With HSE06 + SOC, we obtain for holes in Ca4BiSbS in I4mm a highest power factor normalised by the relaxation time at room temperature with a Seebeck coefficient of magnitude no less than 100 microvolts per K of 3.0 ×10¹⁰ W/(m K² s).

With r2SCAN+rVV10, we obtain for hexagonal Hf(0001) on top of cubic Na₂S(111) (remark: this method failed a lab check: work of separation) a work of separation of 0.752 J m⁻².

With BEEF-vdW, we obtain for triclinic Cd₂CuC₁₀N₄O₈H₁₄Cl₄ in P1̄, triclinic a total magnetic moment per atom of 0.02 Bohr magnetons per atom.

Calculations on monoclinic C₈H₈O₁₄P₂Sn₄ in P2₁/c, monoclinic with r2SCAN+rVV10 yield an electron effective mass along a direction 25° from [100] of 17 mₑ.